First-principles data

crystal & symmetry & theory & result \\
\hline
RbLaSe2 & R-3m & PBEsol+D3 & volume of the unit cell (hexagonal axes, 12 atoms) 393.5 Å³; volume per atom 32.79 Å³ \\
Al$_{3}$Pd$_{2}$Y & P6/mmm, #191 & HISS & volume of the unit cell (6 atoms) 104.5 Å³ \\
Al$_{2}$NP & P3m1, #156 & PBE+D3(BJ) & volume of the unit cell 107.8 Å³; number of formula units Z 2 \\
ReMn$_{15}$N$_{16}$ & Im$\bar{3}$m, #229 & DFT-r2SCAN & volume of the unit cell 593.3 Å³; number of formula units Z 2 \\
V6FeIn & Pm-3 & DFT-r2SCAN & volume of the unit cell (Z = 1) 111.2 Å³; volume per atom 13.90 Å³ \\
BiYSe & P4/nmm, #129 & MACE-MPA-0 (machine-learned potential) & volume of the unit cell 164.9 Å³; number of formula units Z 2 \\
Ga$_{2}$AcBO$_{6}$ & C2/c, #15 & DFT-r2SCAN & volume of the unit cell (Z = 4) 520.0 Å³; volume per atom 13.00 Å³ \\
SnS$_{2}$ & I$\bar{4}$2d, #122 & DFT-r2SCAN & volume of the unit cell 347.3 Å³; number of atoms in the cell 12; volume per atom 28.94 Å³ \\